{"compound": "half-Heusler ScNiBi", "space_group": "F-43m", "system": "(110) surface, ending in ScNiBi over ScNiBi, from the bulk band edges", "method": "DFT (r2SCAN)", "E_vac − E_CBM [eV]": 3.56}
{"compound": "(001) double perovskite Sr2NdSbO6 surface", "system": "terminated by 2 O, with NdSb beneath, from the bulk band edges", "method": "hybrid DFT (HSE06)", "remark": "4f levels left out", "E_vac − E_CBM [eV]": 0.79}
{"compound": "(010) B2 F1 Li6 O6 Rb1 surface", "space_group": "#62", "system": "RbF-terminated, with Li beneath, from the bulk band edges", "method": "DFT (r2SCAN)", "E_vac − E_CBM [eV]": -0.23}
{"compound": "(001) Ir1 O9 P3 surface", "space_group": "#2", "system": "terminated by a half-occupied layer of Ir, with O beneath, from the bulk band edges", "method": "DFT (r2SCAN)", "E_vac − E_CBM [eV]": 4.08}
{"compound": "InSiSe3", "space_group": "P-31m", "system": "(0001) surface, ending in 3 Se over Si, from the bulk band edges", "method": "r²SCAN+rVV10", "E_vac − E_CBM [eV]": 4.83}
{"compound": "(0001) ordered Sn0.5Ge0.5Te surface", "space_group": "#166", "system": "terminated by a half-occupied layer of Sn, with Te beneath, from the bulk band edges", "method": "hybrid DFT (HSE06)", "E_vac − E_CBM [eV]": 3.61}
{"compound": "Cl2 Co1 O8", "system": "2D sheet", "method": "DFT (r2SCAN)", "E_vac − E_CBM [eV]": 5.86}
{"compound": "(10-11) O8 Pb1 Se2 Tl2 surface", "space_group": "#166", "system": "terminated by a half-occupied layer of Pb, with Tl beneath, from the bulk band edges", "method": "hybrid DFT (HSE06)", "E_vac − E_CBM [eV]": 1.89}
{"compound": "Sr2RhSbO6", "space_group": "P21/c", "system": "(001) surface, ending in 2 O over RhSb, from the bulk band edges", "method": "DFT (r2SCAN)", "E_vac − E_CBM [eV]": 4.52}
{"compound": "BaCaCrF7", "space_group": "P2/c", "system": "(111) surface, ending in 4 F over 3 F, from the bulk band edges", "method": "hybrid DFT (HSE06)", "E_vac − E_CBM [eV]": 2.24}
{"compound": "SnTeS4", "space_group": "Pmn21", "system": "sheet, 2 layers", "method": "DFT-LDA", "E_vac − E_CBM [eV]": 5.27}
{"compound": "(110) ordered ZnTe0.75Se0.25 surface", "space_group": "#215", "system": "Zn2TeSe-terminated, with Zn2Te2 beneath, from the bulk band edges", "method": "r²SCAN+rVV10", "E_vac − E_CBM [eV]": 3.86}